Simulation summary

Within r2SCAN+rVV10, hexagonal Ga1 Sb2 Sc1 (space group P-6m2, hexagonal) is found to have a total spin moment per formula unit of 0.00 μB. Within LDA+U, monoclinic Ni1 O4 W1 (space group P2/c, monoclinic) (remark: other calculations of this phase find no net moment) is found to have a total spin moment per formula unit of 2.00 μB. Within r2SCAN+U, Ca2VTcO6 (space group P21/c) is found to have a total spin moment per formula unit of 0.00 μB. rhombohedral Eu1 In1 Pt3 (space group R-3m, rhombohedral) was studied in DFT-PBE, where its total spin moment per formula unit equals 0.00 μB. Within DFT-PBE, MnCr2CN2 (space group P3m1) is found to have a total spin moment per formula unit of 0.00 μB. Within DFT-PBEsol, SrCaTiMnO6 (space group Pmmm) (remark: another spin order may be lower) is found to have a total spin moment per formula unit of 3.0 μB. triclinic H2 O10 U3 (space group P-1, triclinic) was studied in DFT (r2SCAN), where its total spin moment per formula unit equals 0.00 μB. Within MS2, tetragonal Au4 Fe1 Mn1 Zn2 (space group P4/mmm, tetragonal) (remark: another spin order may be lower) is found to have a total spin moment per formula unit of 7.06 μB. Within DFT (r2SCAN), monoclinic Au8 Ba1 Sn3 Sr2 (space group C2/m, monoclinic) is found to have a total spin moment per formula unit of 0.00 μB. monoclinic C3 Fe2 La2 (space group C2/m, monoclinic) was studied in DFT (r2SCAN), where its total spin moment per formula unit equals 0.00 μB. HfTiVTe6 (space group P3m1) was studied in hybrid DFT (HSE06) (remark: another spin order may be lower), where its total spin moment per formula unit equals 1.30 μB. Within r2SCAN+rVV10, orthorhombic B5 Ir3 W2 (space group Amm2, orthorhombic) is found to have a total spin moment per formula unit of 0.00 μB.